## monoclinic lead sesquioxide (Pb₂O₃) (No. 14), carbon on the oxygen site (CO), site multiplicity 4, Wyckoff letter e, coordinates 0.06 0.07 0.36
r2SCAN with HSE06 band edges results
remark: further charges may be stable
trap level Et − Ev (0/-): 1.18 eV
trap depth Ec − Et (0/-): 0.82 eV
trap level Et − Ev (-/2-): 1.27 eV
trap depth Ec − Et (-/2-): 0.73 eV

## monoclinic CdCu₂S₂Se₂Si (No. 5), sulfur vacancy (VS), at the chemical potential limit most favorable to the defect
r2SCAN with HSE06 band edges results
formation energy (charge +2, Fermi level at VBM): 1.29 eV
formation energy (charge +1, Fermi level at VBM): 2.04 eV
formation energy (charge 0, Fermi level at VBM): 1.72 eV
formation energy (charge -1, Fermi level at VBM): 3.47 eV
formation energy (charge -2, Fermi level at VBM): 5.40 eV

## TaMoCo3Ni3 (Amm2)
PBEsol results
incompressibility: 270 GPa

## huntite-type B₄CeFe₃O₁₂
r2SCAN+U results
modulus of rigidity (G): 56.7 GPa
modulus of elasticity: 154 GPa
transverse contraction ratio: 0.35
ρ_calc: 4.40 g/cm³
bulk modulus (K): 166 GPa
elastic anisotropy index Aᵁ: 1.4

## orthorhombic Ni₇Zn₃ (010) surface (No. 65), slab: large
RPBE results
RPBE-calculated hydrogen adsorption energy ΔE_H*: -0.04 eV
RPBE-calculated chlorine adsorption energy ΔE_Cl*: -0.67 eV
RPBE adsorption energy of H relative to that of Cl: 0.63 eV

## Ba2InO3Br (P4/nmm), at 300 K
r2SCAN results
median mean free path Λ of thermal energy carriers: 12 nm
v_median of heat-carrying phonons: 2.0 km/s
median lifetime of the phonons responsible for heat conduction: 5.9 ps

## Ti3MnRh2 (P4/mmm)
r2SCAN results
remark: metallic, and in good metals electrons carry most of the heat
B/G: 2.80
longitudinal speed of sound: 6.16 km/s
speed of sound (transverse waves): 3.03 km/s
average sound speed v_avg: 3.40 km/s
Debye temperature: 419 K
minimum lattice contribution to the thermal conductivity: 1.2 W/m-K

## V8O15 (P-1)
r2SCAN+U results
incompressibility: 208 GPa